First-principles data

* gamma-indium(II) selenide, N_Se center, 3a site at (0, 0, 0.28): hybrid DFT (HSE06) (0/-) defect level above the top of the valence band 0.33 eV, (0/-) defect level below the bottom of the conduction band 0.82 eV
* SrTiO3 (strontium titanium trioxide) (Imma), Ti_i center: hybrid DFT (HSE06) (remark: By its imaginary polar vibration the perfect crystal would distort at 0 K, and these numbers are for the undistorted form) (4+/3+) defect level above the top of the valence band 2.58 eV, (4+/3+) defect level below the bottom of the conduction band 0.81 eV
* Bi6 O18 Te1 Ti3 (P1), Vac_Te center: DD-RSH-CAM (4+/3+) defect level above the top of the valence band 0.88 eV, (4+/3+) defect level below the bottom of the conduction band 3.52 eV, (0/2-) defect level above the top of the valence band 1.67 eV, (0/2-) defect level below the bottom of the conduction band 2.74 eV, (2-/6-) defect level above the top of the valence band 2.27 eV, (2-/6-) defect level below the bottom of the conduction band 2.13 eV
* Ca4 Ge1 N4 (P2_1/c), La_Ca center, Wyckoff position 4e at (0.05, 0.08, 0.38): r2SCAN with HSE06 band edges (+/0) defect level above the top of the valence band 2.43 eV, (+/0) defect level below the bottom of the conduction band 0.02 eV
* HfZrO4 (hafnium zirconate) (Pc), Y_Hf-Sr_Hf associate, ordered arrangement of the alloy atoms: hybrid DFT (HSE06) (0/-) defect level above the top of the valence band 0.86 eV, (0/-) defect level below the bottom of the conduction band 4.72 eV, (-/3-) defect level above the top of the valence band 1.46 eV, (-/3-) defect level below the bottom of the conduction band 4.13 eV
* TaON (C2/m), W on Ta's site, site 4i at 0.19 0 0.8: hybrid DFT (HSE06) (+/0) defect level above the top of the valence band 2.77 eV, (+/0) defect level below the bottom of the conduction band 0.60 eV, (0/-) defect level above the top of the valence band 3.05 eV, (0/-) defect level below the bottom of the conduction band 0.33 eV
* As1 Ca1 F1 Mg1 O4 (C2/c), Vac_As center: hybrid DFT (HSE06) (-/3-) defect level above the top of the valence band 4.28 eV, (-/3-) defect level below the bottom of the conduction band 2.04 eV, (3-/4-) defect level above the top of the valence band 5.51 eV, (3-/4-) defect level below the bottom of the conduction band 0.81 eV, (4-/5-) defect level above the top of the valence band 5.53 eV, (4-/5-) defect level below the bottom of the conduction band 0.79 eV
* B1 F13 Sn5 (P2_1/c), Ge_B center: r2SCAN+rVV10 with HSE06 band edges (+/0) defect level above the top of the valence band 1.82 eV, (+/0) defect level below the bottom of the conduction band 3.11 eV, (0/-) defect level above the top of the valence band 1.93 eV, (0/-) defect level below the bottom of the conduction band 3.00 eV
* Al1 In1 N2 (Pmc2_1), N_Al center: hybrid DFT (HSE06) (0/2-) defect level above the top of the valence band 2.41 eV, (0/2-) defect level below the bottom of the conduction band 0.09 eV
* bixbyite In2O3 (Ia-3), N on O's site next to a vacancy of O: DFT (r2SCAN) (remark: the host may rearrange around N_O–v_O(+6); N_O–v_O(+6) may not be converged; the host may rearrange around N_O–v_O(+4)) (6+/4+) defect level above the top of the valence band -0.37 eV
* rhombohedral dibismuth tritelluride, Te_i center: r2SCAN+rVV10 with HSE06 band edges (+/0) defect level above the top of the valence band 0.23 eV, (+/0) defect level below the bottom of the conduction band 0.62 eV
* Ga1 Ni2 Sb1 Ti2 (I-42d), Sn_Sb center: hybrid DFT (HSE06) (0/-) defect level above the top of the valence band 0.04 eV, (0/-) defect level below the bottom of the conduction band 0.67 eV
* Ca2 La1 Nb1 O6 (Pc), Ca_La center: DD-RSH-CAM (+/0) defect level above the top of the valence band 1.67 eV, (+/0) defect level below the bottom of the conduction band 4.73 eV, (0/-) defect level above the top of the valence band 1.75 eV, (0/-) defect level below the bottom of the conduction band 4.66 eV
* Ga3 N4 Sc1 (Cm), Ga_N center, 2a site at (0.31, 0, 0.3): DD-RSH-CAM (remark: further charges may be stable) (4+/2+) defect level above the top of the valence band 1.93 eV, (4+/2+) defect level below the bottom of the conduction band 1.81 eV, (2+/+) defect level above the top of the valence band 2.22 eV, (2+/+) defect level below the bottom of the conduction band 1.53 eV, (+/0) defect level above the top of the valence band 2.34 eV, (+/0) defect level below the bottom of the conduction band 1.40 eV
* IrS2 (Pnma), P on S's site, site 4c at 0.26 0.25 0.68: r2SCAN with HSE06 band edges (0/-) defect level above the top of the valence band 0.05 eV, (0/-) defect level below the bottom of the conduction band 1.08 eV
* Ba3 O4 Sr1 (Cmmm), Ba_i center: r2SCAN with HSE06 band edges (remark: further charges may be stable) (+/0) defect level above the top of the valence band 3.40 eV, (+/0) defect level below the bottom of the conduction band 0.00 eV
* Ba1 Pd2 S4 (P2_1/m), Vac_S center, Wyckoff position 2e at (0.8, 0.25, 0.51): hybrid DFT (HSE06) (+/0) defect level above the top of the valence band 0.41 eV, (+/0) defect level below the bottom of the conduction band 1.37 eV
* rhombohedral AgBiSe2 (R-3m), Pb on Bi's site: hybrid DFT (HSE06) (0/-) defect level above the top of the valence band 0.00 eV, (0/-) defect level below the bottom of the conduction band 0.72 eV
* S1 Se1 Zn2 (P3m1), Li_Zn center, 1a site at (0, 0, 0): hybrid DFT (HSE06) (0/-) defect level above the top of the valence band 0.13 eV, (0/-) defect level below the bottom of the conduction band 2.53 eV
* Ag1 Cu2 Nb1 Se4 (P-42m), Sr_Ag center: r2SCAN+rVV10 with HSE06 band edges (+/0) defect level above the top of the valence band 1.60 eV, (+/0) defect level below the bottom of the conduction band 0.42 eV
* h-boron nitride, H_i-Mg_B associate: hybrid DFT (HSE06) (+/0) defect level above the top of the valence band 0.71 eV, (+/0) defect level below the bottom of the conduction band 4.84 eV, (0/2-) defect level above the top of the valence band 4.94 eV, (0/2-) defect level below the bottom of the conduction band 0.61 eV
* CuAlS2 (copper aluminium disulphide) (P-4m2), Al_i center: r2SCAN with HSE06 band edges (+/0) defect level above the top of the valence band 2.17 eV, (+/0) defect level below the bottom of the conduction band 0.58 eV
* RuSe2 (Pa-3), N on Se's site: hybrid DFT (HSE06) (3+/2+) defect level above the top of the valence band 0.35 eV, (3+/2+) defect level below the bottom of the conduction band 0.91 eV, (2+/+) defect level above the top of the valence band 0.62 eV, (2+/+) defect level below the bottom of the conduction band 0.64 eV, (+/0) defect level above the top of the valence band 0.71 eV, (+/0) defect level below the bottom of the conduction band 0.55 eV
* Cu1 Hf1 Sc1 Se4 (Imma), Sc_Hf center: hybrid DFT (HSE06) (0/-) defect level above the top of the valence band 0.00 eV, (0/-) defect level below the bottom of the conduction band 0.59 eV